1. ZnPbBi2 (space group I-42d, tetragonal): PET-OMat-S (machine-learned potential) volume of the conventional unit cell 602.9 Å³, number of atoms in the cell 16, volume per atom 37.68 Å³
2. SrCa3S2Cl4 (space group Pm): r2SCAN+D3(BJ) volume of the conventional unit cell 265.4 Å³, number of formula units Z 1
3. Ba4Sb2O (space group I4mm, tetragonal): r2SCAN+rVV10 volume of the conventional unit cell (Z = 2) 504.3 Å³, volume per atom 36.02 Å³
4. B1 KF: PBE+D3 volume of the conventional unit cell 157.0 Å³, number of formula units Z 4
5. Hf2CN (space group P4/mmm): DFT-PBE volume of the conventional unit cell 48.79 Å³, number of atoms in the cell 4
6. ordered MgVI0.5Br3.5 (space group Cm, monoclinic): BEEF-vdW (remark: not the ground state) volume of the conventional unit cell 712.8 Å³, number of atoms in the cell 24
7. Zn3CdHg6S2Te8 (space group Cm): DFT-PBEsol volume of the conventional unit cell 1223 Å³, number of formula units Z 2
8. MnI2 (space group P-3m1): optB86b-vdW volume of the conventional unit cell (Z = 1) 98.28 Å³, volume per atom 32.76 Å³
9. Fe2Sb (space group I4/mmm, tetragonal): DFT-r2SCAN volume of the conventional unit cell 196.7 Å³, number of formula units Z 4, volume per atom 16.39 Å³
10. Gd25Rh53 (space group R3, rhombohedral): DFT-r2SCAN volume of the conventional unit cell (hexagonal axes, Z = 3) 4132 Å³, volume per atom 17.66 Å³
11. Pb6Se5 (space group C2/m, monoclinic): DFT-r2SCAN volume of the conventional unit cell 672.3 Å³, number of formula units Z 2, volume per atom 30.56 Å³
12. NiAg5 (space group Cmmm, orthorhombic): PET-OMat-S (machine-learned potential) volume of the conventional unit cell 199.0 Å³, number of formula units Z 2, volume per atom 16.58 Å³
13. MgZnO2 (space group R-3m, rhombohedral): PET-OMAD-S (machine-learned potential) volume of the conventional unit cell (hexagonal axes) 114.5 Å³, number of formula units Z 3
14. C13H13FN2O3 (space group P-1, triclinic): r2SCAN+rVV10 volume of the conventional unit cell (Z = 2) 605.4 Å³
15. Cd2MnI6 (space group P-31m, trigonal): rVV10 volume of the conventional unit cell 320.4 Å³, number of formula units Z 1
16. NbTiO4 (space group Cmmm): DFT-r2SCAN volume of the conventional unit cell (12 atoms) 133.3 Å³
17. half-Heusler TiNiGe: HSEsol volume of the conventional unit cell (Z = 4) 171.5 Å³
18. Ba5Ge3 (space group I4/mcm): DFT-r2SCAN volume of the conventional unit cell 1221 Å³, number of atoms in the cell 32, volume per atom 38.15 Å³
19. AgAlCl3Br (space group P1, triclinic): SevenNet-0+D3(BJ) (machine-learned potential) volume of the conventional unit cell (6 atoms) 165.8 Å³, volume per atom 27.64 Å³
20. Eu2BN2Cl (space group R-3m, rhombohedral): DFT-r2SCAN volume of the conventional unit cell (hexagonal axes) 355.0 Å³, number of formula units Z 3
21. Ag3GeTe4 (space group Pmn2_1, orthorhombic): DFT-PBEsol volume of the conventional unit cell 478.9 Å³, number of atoms in the cell 16
22. Ba4SbI5 (space group C2/m, monoclinic): DFT-PBEsol volume of the conventional unit cell 973.3 Å³, number of formula units Z 2
23. rock salt VC: DFT-r2SCAN volume of the conventional unit cell 71.40 Å³, number of atoms in the cell 8, volume per atom 8.925 Å³
24. C10H14FN5O5 (space group P2_1, monoclinic): r2SCAN+rVV10 volume of the conventional unit cell 606.2 Å³, number of formula units Z 2
25. SrIrZn (space group P-6m2, hexagonal): DFT-HSE06 volume of the conventional unit cell (3 atoms) 69.44 Å³
26. ordered Sn0.25Si0.75 (space group P-3m1, trigonal): PET-OMAD-S (machine-learned potential) volume of the conventional unit cell 186.0 Å³, number of atoms in the cell 8, volume per atom 23.25 Å³
27. TaNbCN (space group C2, monoclinic): DFT-r2SCAN volume of the conventional unit cell 353.8 Å³, number of atoms in the cell 32, volume per atom 11.06 Å³
28. α-BiB3O6 (space group C2, monoclinic): SCAN volume of the conventional unit cell (Z = 2) 223.2 Å³
29. Na2NiH5 (space group P4/mmm): DFT-r2SCAN volume of the conventional unit cell 82.56 Å³, number of atoms in the cell 8, volume per atom 10.32 Å³
30. ordered Sn0.5Ge0.5Bi2Se4 (space group Cm, monoclinic): r2SCAN+D3(BJ) volume of the conventional unit cell (28 atoms) 785.0 Å³
31. calcite CaCO3 (space group R-3c): MACE-MPA-0 (machine-learned potential) volume of the conventional unit cell (hexagonal axes) 378.5 Å³, number of formula units Z 6
32. NaAlNBr (space group R3m): vdW-DF-cx volume of the conventional unit cell (hexagonal axes, 12 atoms) 282.5 Å³